First-principles data

Formula & Symmetry & Functional & Result \\
\hline
Bi$_{3}$SbO$_{7}$ & C222$_{1}$, orthorhombic & r²SCAN & electrons per atom (filled shells, Sb 5p) 1.1; band centre from the valence band top (filled shells, Sb 5p) -5.44 eV; electrons per atom (filled shells, O 2p) 5.0; band centre from the valence band top (filled shells, O 2p) -3.07 eV \\
NaBiGeCl6 & P42nm & r2SCAN+rVV10 & electrons per atom (filled shells, Cl 3p) 5.5; band centre from the valence band top (filled shells, Cl 3p) -2.51 eV \\
Tl$_{2}$Ca$_{3}$I$_{8}$ (thallium calcium iodide) & C2/m, monoclinic & r2SCAN+rVV10 & electrons per atom (filled shells, Tl 6s) 2.0; band centre from the valence band top (filled shells, Tl 6s) -3.77 eV; electrons per atom (filled shells, Tl 6p) 0.9; electrons per atom (filled shells, I 5p) 5.6; band centre from the valence band top (filled shells, I 5p) -1.35 eV \\
Mg$_{2}$In$_{6}$Ga intermetallic & C2/m, monoclinic & r²SCAN & electrons per atom (filled shells, In 5s) 1.3; band centre from the Fermi level (filled shells, In 5s) -5.02 eV; electrons per atom (filled shells, In 5p) 2.0; band centre from the Fermi level (filled shells, In 5p) -3.40 eV; electrons per atom (filled shells, Ga 4s) 1.4; band centre from the Fermi level (filled shells, Ga 4s) -5.79 eV \\
CaPdAgAu & I-4m2 & r²SCAN & electrons per atom (filled shells, Pd 4d) 9.6; band centre from the Fermi level (filled shells, Pd 4d) -2.50 eV; electrons per atom (filled shells, Ag 4d) 9.9; band centre from the Fermi level (filled shells, Ag 4d) -5.01 eV; electrons per atom (filled shells, Au 5d) 9.8; band centre from the Fermi level (filled shells, Au 5d) -4.63 eV \\
CoPtAsO$_{6}$ & P$\bar{3}$1c, trigonal & r2SCAN+U & electrons per atom (filled shells, Co 3d) 7.1; band centre from the Fermi level (filled shells, Co 3d) -3.09 eV; electrons per atom (filled shells, Pt 5d) 7.5; band centre from the Fermi level (filled shells, Pt 5d) -4.21 eV; electrons per atom (filled shells, As 4s) 0.7; band centre from the Fermi level (filled shells, As 4s) -9.88 eV \\
LaMg$_{2}$SnGe (lanthanum magnesium tin germanide) & I4mm, tetragonal & r²SCAN & electrons per atom (filled shells, Sn 5p) 3.5; band centre from the Fermi level (filled shells, Sn 5p) -2.47 eV; electrons per atom (filled shells, Ge 4s) 1.6; band centre from the Fermi level (filled shells, Ge 4s) -8.69 eV; electrons per atom (filled shells, Ge 4p) 3.6; band centre from the Fermi level (filled shells, Ge 4p) -2.63 eV \\
RuRh$_{6}$Pt$_{5}$ intermetallic & Immm, orthorhombic & r²SCAN & electrons per atom (filled shells, Ru 4d) 7.1; band centre from the Fermi level (filled shells, Ru 4d) -3.18 eV; electrons per atom (filled shells, Rh 4d) 8.2; band centre from the Fermi level (filled shells, Rh 4d) -2.95 eV; electrons per atom (filled shells, Pt 5d) 8.8; band centre from the Fermi level (filled shells, Pt 5d) -3.96 eV \\